DFT results

We ran DFT-r2SCAN on Au7As (Fm-3m) and found that its formation energy relative to the convex hull is 130 meV/atom, its atomisation energy per atom is 3.23 eV atom⁻¹, its total DOS at the Fermi energy is 0.29 per eV per atom, its γ_bare is 5.44 mJ/(mol K²), its calculated density is 17 g/cm^3 and its formation energy with SOC is 0.127 eV atom⁻¹.

We ran DFT-r2SCAN on AlTi4S8 (F-43m) and found that its formation energy relative to the convex hull is 0.0 meV/atom, its atomisation energy per atom is 5.07 eV atom⁻¹, its total DOS at the Fermi energy is 0.19 per eV per atom, its γ_bare is 5.7 mJ/(mol K²) and its calculated density is 3.16 g/cm^3.

When Tl3Np2VSe6 (C2/m) is calculated with r2SCAN+rVV10, the formation energy relative to the convex hull is 33 meV/atom, the atomisation energy per atom is 4.32 eV atom⁻¹, the total DOS at the Fermi energy is 0.18 per eV per atom, the γ_bare is 5.2 mJ/(mol K²), the calculated density is 8.06 g/cm^3 and the formation energy with SOC is -1.089 eV atom⁻¹.

When V4CuGaC2 (P-6m2) is calculated with DFT-r2SCAN, the formation energy relative to the convex hull is 78 meV/atom, the atomisation energy per atom is 5.51 eV atom⁻¹, the total DOS at the Fermi energy is 0.60 per eV per atom, the γ_bare is 11.28 mJ/(mol K²) and the calculated density is 6.50 g/cm^3.

We ran DFT-r2SCAN on Ga2Al3O8 (C2/m) and found that its formation energy relative to the convex hull is 94 meV/atom, its atomisation energy per atom is 5.63 eV atom⁻¹, its total DOS at the Fermi energy is 0.25 per eV per atom, its γ_bare is 7.7 mJ/(mol K²) and its calculated density is 4.57 g/cm^3.

When AuBiAs (P3m1) is calculated with DFT-r2SCAN, the formation energy relative to the convex hull is 84 meV/atom, the atomisation energy per atom is 2.80 eV atom⁻¹, the total DOS at the Fermi energy is 0.48 per eV per atom, the γ_bare is 3.42 mJ/(mol K²), the calculated density is 11.3 g/cm^3 and the formation energy with SOC is 0.066 eV atom⁻¹.

When Y3Mg4Rh4 (Immm) is calculated with DFT-r2SCAN, the formation energy relative to the convex hull is 80 meV/atom, the atomisation energy per atom is 4.28 eV atom⁻¹, the total DOS at the Fermi energy is 0.38 per eV per atom, the γ_bare is 9.9 mJ/(mol K²) and the calculated density is 5.85 g/cm^3.

We ran DFT-r2SCAN on Tl2Cr2VSe6 (C2/m) and found that its formation energy relative to the convex hull is 33 meV/atom, its atomisation energy per atom is 3.57 eV atom⁻¹, its total DOS at the Fermi energy is 0.29 per eV per atom, its γ_bare is 7.6 mJ/(mol K²), its calculated density is 6.39 g/cm^3 and its formation energy with SOC is -0.726 eV atom⁻¹.

We ran DFT-r2SCAN on Ca2Pd6Sb (C2/m) and found that its formation energy relative to the convex hull is 31 meV/atom, its atomisation energy per atom is 4.12 eV atom⁻¹, its total DOS at the Fermi energy is 0.45 per eV per atom, its γ_bare is 9.63 mJ/(mol K²), its calculated density is 8.14 g/cm^3 and its formation energy with SOC is -0.632 eV atom⁻¹.

We ran DFT-r2SCAN on Pd8Ag2Bi (C2/m) and found that its formation energy relative to the convex hull is 3 meV/atom, its atomisation energy per atom is 3.84 eV atom⁻¹, its total DOS at the Fermi energy is 0.44 per eV per atom, its γ_bare is 11.4 mJ/(mol K²), its calculated density is 11.98 g/cm^3 and its formation energy with SOC is -0.112 eV atom⁻¹.

In experiments on CuZn (Pm-3m), the density is 8.32 g/cm³ (zhanghengite, calculated from X-ray cell). We ran DFT-r2SCAN on β-brass (CuZn) (Pm-3m) and found that its formation energy relative to the convex hull is 2 meV/atom, its atomisation energy per atom is 2.79 eV atom⁻¹, its total DOS at the Fermi energy is 0.24 per eV per atom, its γ_bare is 1.12 mJ/(mol K²) and its calculated density is 8.61 g/cm^3.

When LaY3P4 (Cmmm) is calculated with DFT-r2SCAN, the formation energy relative to the convex hull is 21 meV/atom, the atomisation energy per atom is 5.57 eV atom⁻¹, the total DOS at the Fermi energy is 0.06 per eV per atom, the γ_bare is 1.20 mJ/(mol K²) and the calculated density is 4.54 g/cm^3.

We ran DFT-r2SCAN on TiRhPtCu (F-43m) and found that its formation energy relative to the convex hull is 24 meV/atom, its atomisation energy per atom is 5.61 eV atom⁻¹, its total DOS at the Fermi energy is 0.28 per eV per atom, its γ_bare is 2.68 mJ/(mol K²), its calculated density is 12.24 g/cm^3 and its formation energy with SOC is -0.677 eV atom⁻¹.

We ran DFT-r2SCAN on SrRuAl4 (Pmma) and found that its formation energy relative to the convex hull is 86 meV/atom, its atomisation energy per atom is 4.19 eV atom⁻¹, its total DOS at the Fermi energy is 0.47 per eV per atom, its γ_bare is 6.60 mJ/(mol K²) and its calculated density is 4.08 g/cm^3.

When La6Bi3Sb2Se (C2/m) is calculated with r2SCAN+rVV10, the formation energy relative to the convex hull is 7 meV/atom, the atomisation energy per atom is 4.98 eV atom⁻¹, the total DOS at the Fermi energy is 0.23 per eV per atom, the γ_bare is 6.6 mJ/(mol K²), the calculated density is 7.16 g/cm^3 and the formation energy with SOC is -1.532 eV atom⁻¹.

When LaRh4B4 (P4_2/n) is calculated with DFT-r2SCAN, the formation energy relative to the convex hull is 19 meV/atom, the atomisation energy per atom is 6.26 eV atom⁻¹, the total DOS at the Fermi energy is 0.28 per eV per atom, the γ_bare is 5.94 mJ/(mol K²) and the calculated density is 8.56 g/cm^3.